Simulation summary

[DFT-PBEsol] Fe₂PtPd [I4/mmm] (remark: another spin order may be lower): total magnetic moment = 6.5 μB per formula unit